First-principles data

Task: estimate the LDA result for fct FePt.
Answer: volume of the conventional unit cell (2 atoms) 26.04 Å³

Q: What does HSE06 give for HgHfF6 [P42/mcm]?
A: The unit-cell volume is 226.4 Å³ and the number of atoms in the cell is 16.